Computed values

- Ba₂Cu₃O₅ (space group Cmmm, #65), T/K = 600: r2SCAN meta-GGA median mean free path of heat-carrying phonons 9.8 nm, κ-weighted median phonon speed 2.8 km s⁻¹, median lifetime of heat-carrying phonons 3.3 ps
- Mn₂GeSe₅ (space group Pm, #6): r2SCAN+rVV10 (remark: the magnetic order is undecided) magnetic moment 0.77 μB per atom
- CGeSi (space group C2/m, #12): HSE12+SOC theoretical bandgap energy 0.00 eV
- FeCoB (space group Pmma, #51): r2SCAN meta-GGA density of electronic states at εF 0.48 per eV per atom
- Mg14GaAl (space group Amm2): r2SCAN meta-GGA number of 4s electrons per gallium atom in filled states 1.7, centre of gravity of the occupied Ga 4s states with respect to the Fermi energy -5.95 eV, number of 4p electrons per gallium atom in filled states 3.3, centre of gravity of the occupied Ga 4p states with respect to the Fermi energy -2.79 eV, number of 3p electrons per aluminum atom in filled states 3.2, centre of gravity of the occupied Al 3p states with respect to the Fermi energy -2.79 eV
- Cu₃AsSe₂S₂ (space group C2, #5): r2SCAN + spin-orbit coupling (remark: The undoped crystal's own electrons and holes change the coefficient by 10 μV/K or more up to 10²¹ per cm³ at 300 K, up to 10²¹ at 600 K and up to 10²¹ at 900 K, and the second set's often at heavier doping and lower temperature too. Those values hang on the overlap, and on giving electrons and holes the same relaxation time. r2SCAN can close a real gap. HSE06 gives these bands a gap of 0.21 eV) Seebeck coefficient α without doping (third most conductive axis, T = 300 K) 36 μV K⁻¹, Seebeck coefficient α without doping (third most conductive axis, T = 600 K) 71 μV K⁻¹, Seebeck coefficient α without doping (third most conductive axis, T = 900 K) 98 μV K⁻¹
- Sc₄AgAl₃ (space group I4/mmm, #139): r2SCAN meta-GGA imaginary part of the interband dielectric function at 3 eV 12, imaginary part of the interband dielectric function at 5 eV 7.2
- Ba₃Ir₃In (space group Cmcm, #63), 193Ir Mössbauer spectrum: r2SCAN meta-GGA average isomer shift relative to Ir metal 1.58 mm/s
- Zn2OS (space group I-42d), (101) surface, ending in half a plane of Zn over S: r2SCAN meta-GGA scalar surface stress ½ Tr f (positive if tensile) 2.0 N/m
- Ba7Bi3O2 (space group I4/mmm), (110) surface: r2SCAN+rVV10 surface energy 0.54 J m-2
- Ca₂BiScO₆ (space group P2₁/c, #14), T/K = 300: r2SCAN meta-GGA κph 4.1 W m⁻¹ K⁻¹, lattice thermal conductivity without isotope scattering 4.1 W m⁻¹ K⁻¹, lattice thermal conductivity at a crystallite size of 100 nm 2.9 W m⁻¹ K⁻¹, lattice thermal diffusivity αL 1.6 mm²/s, isochoric heat capacity Cv 2.60 MJ/(m³ K), heat-capacity-weighted anharmonic linewidth (% of frequency) 2.6
- Cu₂BeSnTe₄ (space group I4̄, #82): r2SCAN and r2SCAN+rVV10 static εr 14.7
- TlMn(PO₄)₂ (space group R3̄, #148): HSE06 hybrid DFT theoretical bandgap energy 0.00 eV
- KPr(SO₄)₂ (space group P1̄, #2), T/K = 300: r2SCAN meta-GGA intragranular κ_lat along the a axis (grain size 100 nm) 1.1 W m⁻¹ K⁻¹, lattice contribution to the thermal conductivity along b within one grain of size 100 nm 1.1 W m⁻¹ K⁻¹, c-axis lattice thermal conductivity of a single 100 nm grain 0.90 W m⁻¹ K⁻¹
- Y₂Ni₄Ga₃Sn (space group P4̄m2, #115): r2SCAN meta-GGA net spin magnetic moment including spin–orbit interaction 0.86 μB per formula unit
- cubic Laves phase NbCo₂, +2% biaxial strain parallel to (001): OFR2 N(E) within ~0.2 eV of EF 1.592 states/eV per atom, E_strain 10.96 meV per atom, avg. in-plane stress (+ = tension) 7.590 GPa
- IrPtSi (space group F4̄3m, #216): r2SCAN meta-GGA formation energy per atom -0.74 eV per atom
- Ni5AlSe2, neutral Ni-on-Al antisite in a sheet, 32-atom cell: r2SCAN meta-GGA out-of-plane distance between the outermost atoms 6.482 Å, mean outward relaxation of the nearest neighbours around the defect -0.022 Å, maximum host-atom displacement 0.027 Å
- Cu3SbS4 (space group P-43m): r2SCAN meta-GGA reflectance dip wavelength 500 nm, reflectivity at the bottom of the spectral dip 22 %
- La₆TeO₁₂ (space group R3̄, #148): GW (G₀W₀@r2SCAN) theoretical minimum vertical gap between the valence and conduction bands 5.38 eV, quasiparticle weight at the valence band maximum 0.77, Z_CBM 0.81, theoretical fundamental gap including spin–orbit effects 5.18 eV, theoretical direct band gap with SOC 5.38 eV
- SrPt₂InSn (space group P2₁/m, #11): r2SCAN meta-GGA strontium 4d density of states at the Fermi energy per eV per strontium atom 0.44, platinum 5d density of states at the Fermi energy per eV per platinum atom 0.26, indium 5s density of states at the Fermi energy per eV per indium atom 0.050, indium 5p density of states at the Fermi energy per eV per indium atom 0.57, tin 5s density of states at the Fermi energy per eV per tin atom 0.073, tin 5p density of states at the Fermi energy per eV per tin atom 0.46
- Ag₅GaAl₂ (space group Pbam, #55): r2SCAN meta-GGA Vzz at the Ga nucleus 1.42 ×10²¹ V/m², asymmetry parameter η of the Ga EFG tensor 0.26, magnitude of the Ga quadrupole coupling constant 5.87 MHz, highest nuclear quadrupole resonance frequency of gallium 2.97 MHz, Vzz at the Al nucleus -0.37 ×10²¹ V/m², asymmetry parameter η of the Al EFG tensor 0.95
- InSe₂ (space group C2/m, #12): r2SCAN+rVV10 (remark: without LO-TO splitting) maximum zone-center phonon frequency (no LO-TO splitting) 264 1/cm
- Hf₂ZrN₂ (space group R3̄m, #166), (0001) face, Hf termination above N: r2SCAN meta-GGA scalar surface stress ½ Tr f (positive if tensile) 2.7 N/m
- Ba₂Pd₅As₄ (space group Fmmm, #69): r2SCAN meta-GGA formation energy per atom -0.75 eV per atom
- NpI3 (space group Cmcm), sheet, 2 layers: r2SCAN+D3(BJ) cleavage energy 0.26 J m-2
- Bi₅CuS₈ (space group F4̄3m, #216): r2SCAN+rVV10 number of 6s electrons per bismuth atom in filled states 2.0, occupied Bi 6s band centre relative to the VBM -10.21 eV, number of 6p electrons per bismuth atom in filled states 2.2, number of 3d electrons per copper atom in filled states 9.7, occupied Cu 3d band centre relative to the VBM -1.10 eV, number of 3p electrons per sulfur atom in filled states 4.7
- Mn2Fe4Ga2H (space group P4/mmm): r2SCAN meta-GGA theoretical bandgap energy 0.00 eV
- Mg₆Ni₂Rh (space group Immm, #71): r2SCAN meta-GGA worst-axis resistivity scaling figure of merit ρ0 × λ 21.4 ×10⁻¹⁶ Ω m²
- Rb₂NbCl₄F₂ (space group C2/m, #12): r2SCAN+rVV10 minimum Nb–F interatomic distance 1.91 Å, minimum Nb–Cl interatomic distance 2.45 Å, minimum Rb–F interatomic distance 3.06 Å
- MgZn₇Se₈ (space group F4̄3m, #216), F_Se center, crystallographic site 16e at (0.13, 0.13, 0.13), synthesis conditions most favoring the defect: r2SCAN with HSE06 band edges E_f(q = +1, EF = E_VBM) 0.33 eV, E_f(q = -1, EF = E_VBM) 4.46 eV
- CuGa₀.₃₆₇Sc₀.₆₃₃O₂ (space group R3̄m, #166), disordered solid solution: r2SCAN meta-GGA mixing enthalpy 25.5 meV per atom, regular-solution interaction parameter 0.439 eV per shared site, theoretical density 5.16 g/cm³, relative volume deviation from Vegard's law 0.1 %